Calculated properties

With PBE+D3(BJ), we obtain for a nanosheet of rhombohedral BiSbTe3 (R3m) (2 layers) a cleaving energy of 0.47 J m-2.

With PBE+D3(BJ), we obtain for a sheet of NaTiWO4 (P3m1) (2 layers) a cleaving energy of 0.68 J m-2.